Computed values

We ran PBE on monoclinic Pt<sub>8</sub>B<sub>7</sub> in No. 8 and found that its cell volume is 417.0 Å³ and its number of formula units Z is 2.
We ran PBEsol on HfCr2SiC4 in P3m1 and found that its cell volume (Z = 1) is 90.57 Å³.
We ran TM on K2ZnTe2 in No. 72 and found that its cell volume is 685.2 Å³, its number of atoms in the cell is 20 and its volume per atom is 34.26 Å³.
We ran SevenNet-0 (machine-learned potential) on orthorhombic MgNb<sub>2</sub>O<sub>6</sub> (magnesium metaniobate) in No. 65 and found that its cell volume (Z = 4) is 430.2 Å³.
When MgGeO3 in R32 is calculated with rigid-ion Morse (force field), the cell volume (hexagonal axes) is 293.8 Å³ and the number of atoms in the cell is 30.
We ran r2SCAN on rhombohedral Zn<sub>2</sub>MgBa in No. 160 and found that its cell volume (hexagonal axes) is 329.6 Å³ and its number of atoms in the cell is 12.
We ran r2SCAN on tetragonal Cu<sub>3</sub>Pd<sub>12</sub>Fe in No. 123 and found that its cell volume (16 atoms) is 227.2 Å³.
When monoclinic Os<sub>2</sub>O<sub>2</sub>BrCl<sub>3</sub> in No. 5 is calculated with rev-vdW-DF2, the cell volume is 306.3 Å³ and the number of formula units Z is 2.
When LuSbO4 in Cmmm is calculated with r2SCAN+rVV10, the cell volume (Z = 2) is 152.6 Å³.
We ran MACE-MPA-0 (machine-learned potential) on cubic ZnIrCrTi in No. 216 and found that its cell volume is 227.3 Å³ and its number of formula units Z is 4.
When Ca2FeN2 in Ibam is calculated with r2SCAN, the cell volume is 280.4 Å³, the number of atoms in the cell is 20 and the volume per atom is 14.02 Å³.
We ran r2SCAN on tetragonal TiSrSb in No. 139 and found that its cell volume (Z = 4) is 332.7 Å³.
When Y2Au4Ga3Ge in P-4m2 is calculated with r2SCAN, the cell volume is 196.9 Å³, the number of formula units Z is 1 and the volume per atom is 19.69 Å³.
We ran MEAM (force field) on Mn3Fe4Ni in C2/m and found that its cell volume is 190.1 Å³ and its number of formula units Z is 2.
When C54 Al<sub>2</sub>Ru is calculated with LDA, the cell volume is 321.4 Å³ and the number of atoms in the cell is 24.
We ran r2SCAN on monoclinic Al<sub>3</sub>InN<sub>2</sub>As<sub>2</sub> in No. 8 and found that its cell volume is 271.6 Å³ and its number of atoms in the cell is 16.